Simulation summary

We ran r²SCAN+rVV10 on Cs$_4$TlBr$_5$ (No. 79) and found that its mean atoms-in-molecules (AIM) basin volume for Cs is 40.5 Å3, its mean atoms-in-molecules (AIM) basin volume for Tl is 36.4 Å3 and its mean atoms-in-molecules (AIM) basin volume for Br is 46.6 Å3. When Cu$_3$Sn (No. 221) is calculated with r2SCAN, the mean atoms-in-molecules (AIM) basin volume for Cu is 12.8 Å3 and the mean atoms-in-molecules (AIM) basin volume for Sn is 17.7 Å3. We ran r²SCAN+rVV10 on RbTlS$_5$ (No. 8) and found that its mean atoms-in-molecules (AIM) basin volume for Rb is 27.8 Å3, its mean atoms-in-molecules (AIM) basin volume for Tl is 33.2 Å3 and its mean atoms-in-molecules (AIM) basin volume for S is 25.7 Å3. When TlPbBiCl6 (P-31c) is calculated with r²SCAN+rVV10, the mean atoms-in-molecules (AIM) basin volume for Tl is 33.0 Å3, the mean atoms-in-molecules (AIM) basin volume for Pb is 24.6 Å3, the mean atoms-in-molecules (AIM) basin volume for Bi is 20.4 Å3 and the mean atoms-in-molecules (AIM) basin volume for Cl is 35.3 Å3. We ran r2SCAN on Zn$_3$V$_2$O$_8$ (No. 15) and found that its mean atoms-in-molecules (AIM) basin volume for Zn is 10.2 Å3, its mean atoms-in-molecules (AIM) basin volume for V is 7.4 Å3 and its mean atoms-in-molecules (AIM) basin volume for O is 14.2 Å3. We ran r2SCAN on LaPd5 (P6/mmm) and found that its mean atoms-in-molecules (AIM) basin volume for La is 21.0 Å3 and its mean atoms-in-molecules (AIM) basin volume for Pd is 17.9 Å3. When Sr2AcRuO6 (P21/c) is calculated with r2SCAN, the mean atoms-in-molecules (AIM) basin volume for Sr is 17.0 Å3, the mean atoms-in-molecules (AIM) basin volume for Ac is 21.0 Å3, the mean atoms-in-molecules (AIM) basin volume for Ru is 9.9 Å3 and the mean atoms-in-molecules (AIM) basin volume for O is 14.5 Å3. We ran r2SCAN on TiNb2Al2 (P4/mbm) and found that its mean atoms-in-molecules (AIM) basin volume for Ti is 12.8 Å3, its mean atoms-in-molecules (AIM) basin volume for Nb is 20.1 Å3 and its mean atoms-in-molecules (AIM) basin volume for Al is 15.3 Å3. We ran r2SCAN on SrAuScSe$_3$ (No. 63) and found that its mean atoms-in-molecules (AIM) basin volume for Sr is 19.2 Å3, its mean atoms-in-molecules (AIM) basin volume for Au is 22.8 Å3, its mean atoms-in-molecules (AIM) basin volume for Sc is 11.2 Å3 and its mean atoms-in-molecules (AIM) basin volume for Se is 30.3 Å3. When PtGeSi (P21/c) is calculated with r2SCAN, the mean atoms-in-molecules (AIM) basin volume for Pt is 22.7 Å3, the mean atoms-in-molecules (AIM) basin volume for Ge is 17.1 Å3 and the mean atoms-in-molecules (AIM) basin volume for Si is 13.1 Å3. We ran r2SCAN on LiY$_3$SiS$_7$ (No. 173) and found that its mean atoms-in-molecules (AIM) basin volume for Li is 3.3 Å3, its mean atoms-in-molecules (AIM) basin volume for Y is 14.5 Å3, its mean atoms-in-molecules (AIM) basin volume for Si is 5.3 Å3 and its mean atoms-in-molecules (AIM) basin volume for S is 26.8 Å3. We ran r²SCAN+U on gadolinium iron garnet (Gd$_3$Fe$_5$O$_{12}$) and found that its mean atoms-in-molecules (AIM) basin volume for Gd is 13.9 Å3, its mean atoms-in-molecules (AIM) basin volume for Fe is 8.7 Å3 and its mean atoms-in-molecules (AIM) basin volume for O is 13.1 Å3. We ran r²SCAN+U+rVV10 on InCrVCl$_6$ (No. 149) and found that its mean atoms-in-molecules (AIM) basin volume for In is 31.1 Å3, its mean atoms-in-molecules (AIM) basin volume for Cr is 9.2 Å3, its mean atoms-in-molecules (AIM) basin volume for V is 11.2 Å3 and its mean atoms-in-molecules (AIM) basin volume for Cl is 29.4 Å3. We ran r2SCAN on Ca$_6$Ag$_2$Au (No. 71) and found that its mean atoms-in-molecules (AIM) basin volume for Ca is 20.9 Å3, its mean atoms-in-molecules (AIM) basin volume for Ag is 45.0 Å3 and its mean atoms-in-molecules (AIM) basin volume for Au is 57.0 Å3. When ZrPdCu (No. 107) is calculated with r2SCAN, the mean atoms-in-molecules (AIM) basin volume for Zr is 13.4 Å3, the mean atoms-in-molecules (AIM) basin volume for Pd is 20.0 Å3 and the mean atoms-in-molecules (AIM) basin volume for Cu is 15.5 Å3. When Ba$_2$Pt$_3$NbO$_{12}$ (No. 5) is calculated with r2SCAN, the mean atoms-in-molecules (AIM) basin volume for Ba is 28.3 Å3, the mean atoms-in-molecules (AIM) basin volume for Pt is 11.8 Å3, the mean atoms-in-molecules (AIM) basin volume for Nb is 9.0 Å3 and the mean atoms-in-molecules (AIM) basin volume for O is 13.4 Å3.